First-principles data

formula  space group  method  result  experiment
Mg3N2  P63/mmc  DFT (r2SCAN)  ∂E_g/∂p 47.3 meV/GPa; theoretical band gap volume deformation potential -5.49 eV; theoretical hydrostatic deformation potential of the lowest direct gap (dE/d ln V) -5.49 eV; bulk modulus −V(∂P/∂V) 116 GPa  -
C3H9N9O2  P21  r2SCAN+rVV10  ∂E_g/∂p 9.8 meV/GPa; theoretical band gap volume deformation potential -0.17 eV; theoretical hydrostatic deformation potential of the lowest direct gap (dE/d ln V) 0.34 eV; bulk modulus −V(∂P/∂V) 17.6 GPa  -
LiMnAs  P4/nmm  DFT (r2SCAN)  ∂E_g/∂p -43.4 meV/GPa; theoretical band gap volume deformation potential 2.08 eV; theoretical hydrostatic deformation potential of the lowest direct gap (dE/d ln V) 2.13 eV; d ln M/d ln V 0.29; bulk modulus −V(∂P/∂V) 48.0 GPa  -
BaSr2CoF8  P2/m  r2SCAN+U  ∂E_g/∂p 5.6 meV/GPa; theoretical band gap volume deformation potential -0.40 eV; theoretical hydrostatic deformation potential of the lowest direct gap (dE/d ln V) -0.40 eV; d ln M/d ln V 0.02; bulk modulus −V(∂P/∂V) 71.1 GPa  -
AlN  R3m  DFT (r2SCAN)  ∂E_g/∂p 6.3 meV/GPa; theoretical band gap volume deformation potential -1.32 eV; theoretical hydrostatic deformation potential of the lowest direct gap (dE/d ln V) -9.20 eV; bulk modulus −V(∂P/∂V) 211 GPa  AlN (wurtzite, P63mc): pressure slope of the gap = 49 meV/GPa, bulk modulus = 202 GPa
AlO8TlV2  C2/m  DFT (r2SCAN)  ∂E_g/∂p 38.9 meV/GPa; theoretical band gap volume deformation potential -3.38 eV; theoretical hydrostatic deformation potential of the lowest direct gap (dE/d ln V) -2.60 eV; bulk modulus −V(∂P/∂V) 86.8 GPa  -
Ac2NiMnO6  C2/m  r2SCAN+U  ∂E_g/∂p 7.9 meV/GPa; theoretical band gap volume deformation potential -1.34 eV; theoretical hydrostatic deformation potential of the lowest direct gap (dE/d ln V) -5.83 eV; d ln M/d ln V 0.22; bulk modulus −V(∂P/∂V) 169 GPa  -
C13H13OP  Pc  r2SCAN+rVV10  ∂E_g/∂p -123 meV/GPa; theoretical band gap volume deformation potential 1.49 eV; theoretical hydrostatic deformation potential of the lowest direct gap (dE/d ln V) 1.02 eV; bulk modulus −V(∂P/∂V) 12.2 GPa  -
pyrite-type MgSe2  -  DFT (r2SCAN)  ∂E_g/∂p 12.2 meV/GPa; theoretical band gap volume deformation potential -0.67 eV; theoretical hydrostatic deformation potential of the lowest direct gap (dE/d ln V) 1.32 eV; bulk modulus −V(∂P/∂V) 54.8 GPa  -
Sr3AlBi3  Cmce  r2SCAN+rVV10  ∂E_g/∂p -42.8 meV/GPa; theoretical band gap volume deformation potential 1.48 eV; theoretical hydrostatic deformation potential of the lowest direct gap (dE/d ln V) 1.48 eV; bulk modulus −V(∂P/∂V) 34.6 GPa  -
As2Co2CuO8  P-1  r2SCAN+U  ∂E_g/∂p 8.8 meV/GPa; theoretical band gap volume deformation potential -0.62 eV; theoretical hydrostatic deformation potential of the lowest direct gap (dE/d ln V) -0.69 eV; d ln M/d ln V 0.05; bulk modulus −V(∂P/∂V) 70.4 GPa  -
CrF6K3  Fm-3m  r2SCAN+U  ∂E_g/∂p 33.8 meV/GPa; theoretical band gap volume deformation potential -1.48 eV; theoretical hydrostatic deformation potential of the lowest direct gap (dE/d ln V) -1.48 eV; d ln M/d ln V 0.03; bulk modulus −V(∂P/∂V) 43.9 GPa  -
Ag2F5Mn  C2/c  r2SCAN+U  ∂E_g/∂p -25.4 meV/GPa; theoretical band gap volume deformation potential 1.41 eV; theoretical hydrostatic deformation potential of the lowest direct gap (dE/d ln V) 1.04 eV; d ln M/d ln V 0.09; bulk modulus −V(∂P/∂V) 55.4 GPa  -
(VO)2(SeO3)2·5H2O  C2/c  r2SCAN+U+rVV10  ∂E_g/∂p -30.7 meV/GPa; theoretical band gap volume deformation potential 1.12 eV; theoretical hydrostatic deformation potential of the lowest direct gap (dE/d ln V) 0.87 eV; d ln M/d ln V 0.16; bulk modulus −V(∂P/∂V) 36.6 GPa  -
SrMg(CO3)2  R-3  DFT (r2SCAN)  ∂E_g/∂p 7.9 meV/GPa; theoretical band gap volume deformation potential -0.66 eV; bulk modulus −V(∂P/∂V) 83.6 GPa  -
Zr3Pt4Sb4  I-42m  DFT (r2SCAN)  ∂E_g/∂p 25.4 meV/GPa; theoretical band gap volume deformation potential -3.13 eV; theoretical hydrostatic deformation potential of the lowest direct gap (dE/d ln V) -0.50 eV; bulk modulus −V(∂P/∂V) 123 GPa  -